La₂PtSi (P2₁/m) | PET-OMAD-S (machine-learned potential) | conventional cell volume (8 atoms) 200.2 Å³